{"compound": "tetragonal SrSnO3", "space_group": "I4/mcm", "system": "-1.2% uniaxial strain along [110]", "method": "PBEsol", "remark": "doubtful", "reciprocal of the direction-averaged inverse hole effective mass [m₀]": 1.917}
{"compound": "Au3NbSeS2Te", "space_group": "Cm, No. 8", "method": "HISS", "reciprocal of the direction-averaged inverse hole effective mass [m₀]": 0.419, "Voigt–Reuss–Hill shear modulus [GPa]": 19.23, "Young's modulus (Voigt–Reuss–Hill average) [GPa]": 48.44, "max. Γ phonon freq. (computed cell) [cm-1]": 404.9, "E_mix (ref. Au3NbSe3Te and Au3NbS3Te, both R3m) [meV per atom]": -1.419, "Poisson's ratio from the Hill-averaged bulk and shear moduli": 0.260}
{"compound": "Pt2Ge2TeSe", "space_group": "P21", "system": "2 + 2 superlattice", "method": "TASK", "reciprocal of the direction-averaged inverse hole effective mass [m₀]": 0.211}
{"compound": "Na2HOCl", "space_group": "P2_1/m, No. 11", "method": "PBEsol", "remark": "doubtful", "reciprocal of the direction-averaged inverse hole effective mass [m₀]": 2.054}
{"compound": "Lu2WO6", "space_group": "I-42m, No. 121", "method": "rev-vdW-DF2+U", "remark": "doubtful", "reciprocal of the direction-averaged inverse hole effective mass [m₀]": 1.993}
{"compound": "PbGeGa2F10", "space_group": "C2, No. 5", "method": "LDA", "remark": "doubtful", "reciprocal of the direction-averaged inverse hole effective mass [m₀]": 4.975}
{"compound": "KLiSn4Br10", "space_group": "I422, No. 97", "method": "r2SCAN", "reciprocal of the direction-averaged inverse hole effective mass [m₀]": 1.343}
{"compound": "Au3NbSe2Te2", "space_group": "Cmm2", "method": "PBEsol", "reciprocal of the direction-averaged inverse hole effective mass [m₀]": 0.292, "Voigt–Reuss–Hill shear modulus [GPa]": 18.64, "Young's modulus (Voigt–Reuss–Hill average) [GPa]": 47.40, "Poisson's ratio from the Hill-averaged bulk and shear moduli": 0.272, "polycrystalline longitudinal elastic wave velocity v_l [km s⁻¹]": 2.712}